monoclinic zirconia, pair made of a F interstitial defect and a C-on-O substitution
functional: hybrid DFT (HSE06)
remark: C_O–F_i(+2) can rearrange into a lower defect; C_O–F_i can rearrange into a lower defect
metastable ε(2+/+) − E$_{v}$: 3.26 eV
metastable E$_{c}$ − ε(2+/+): 1.94 eV

palladium triphosphide (PdP$_{3}$) (space group Im$\bar{3}$, cubic)
functional: DFT (r2SCAN)
Pd RMS displacement per axis at 0 K: 0.034 Å
P RMS displacement per axis at 0 K: 0.047 Å

m-hafnium oxide, pair made of a Hf monovacancy and a S-on-O substitution
functional: hybrid DFT (HSE06)
remark: S_O–v_Hf can rearrange into a lower defect
net spin magnetic moment m$_{s}$ at defect charge -2: 0 μ_B
net spin magnetic moment m$_{s}$ at defect charge -4: 0 μ_B

La2Pd6P3 (space group P-62m), (10-10) surface
functional: DFT (r2SCAN)
specific surface energy: 1.1 J m⁻²

GaAlSb$_{2}$ (space group I$\bar{4}$2d, tetragonal), Al monovacancy, in the growth that favours it most
functional: r2SCAN+rVV10 with HSE06 band edges
remark: further charges may be stable
defect formation energy with E$_{F}$ halfway between the VBM and CBM: 1.70 eV

MnCo$_{4}$Pd (space group P2/m, monoclinic)
functional: vdW-DF-cx
net spin moment: 1.7 μB per atom

TaNi$_{4}$Al$_{3}$ (space group R$\bar{3}$m, rhombohedral)
functional: DFT (r2SCAN)
ε″(633 nm): 16

BaCrF$_{6}$ (space group C2/m, monoclinic)
functional: r2SCAN+U
m$_{e}$* at 3° from c: 9.4 m_e
m$_{e}$* at 3° from the (100) plane normal: 44 m_e

CaPdAl$_{6}$ (space group P4/mmm, tetragonal), -2.4% biaxial strain in the (001) plane
functional: hybrid DFT (HSE06)
lowest q = 0 optical phonon frequency ν$_{opt}$ (minus sign if imaginary): 110.1 cm⁻¹

ZrTiSe$_{2}$H$_{2}$Br$_{2}$ (space group R3m, rhombohedral), 1 + 1 superlattice
functional: PBEsol+DMFT
maximum PM-phase persistent d-shell moment: 0.039 μ_B
maximum instantaneous local moment of a d shell: 1.511 μ_B

Ag$_{3}$(AsO$_{4}$)$_{2}$ (space group P2$_{1}$/c, monoclinic)
functional: DFT (r2SCAN)
remark: without LO-TO splitting
highest-frequency Γ mode without LO–TO splitting: 827 cm⁻¹

Pt$_{7}$Bi (space group Fm$\bar{3}$m, cubic)
functional: DFT (r2SCAN)
Pt–Bi nearest-neighbor distance: 2.85 Å
nearest-neighbour Pt–Pt distance: 2.85 Å